LaMg₂Ir (Cmcm) by DFT (r2SCAN) -> mean Bader atomic volume of lanthanum 25.5 Å3, mean Bader atomic volume of magnesium 11.4 Å3, mean Bader atomic volume of iridium 43.6 Å3
Na4Cr3NpS8 (R-3m) by DFT (r2SCAN) -> mean Bader atomic volume of sodium 9.1 Å3, mean Bader atomic volume of chromium 10.4 Å3, mean Bader atomic volume of neptunium 18.9 Å3, mean Bader atomic volume of sulfur 28.0 Å3
Ba₅SiBi₂ (Pnma) by r²SCAN+rVV10 -> mean Bader atomic volume of barium 33.1 Å3, mean Bader atomic volume of silicon 49.0 Å3, mean Bader atomic volume of bismuth 59.7 Å3
VFe2Pd5 (Pbam) by DFT (r2SCAN) -> mean Bader atomic volume of vanadium 10.2 Å3, mean Bader atomic volume of iron 11.3 Å3, mean Bader atomic volume of palladium 16.2 Å3